Compound  Space group  Method  Result
Sr8NiPd2  C2/m, no. 12  r2SCAN+rVV10  resistivity times mean free path along worst axis 60.3 ×10⁻¹⁶ Ω m²; spin polarisation of current -16 %
Ba6NiAu3  P21/c  r2SCAN  states at Fermi level with spin-orbit coupling 0.63 per eV per atom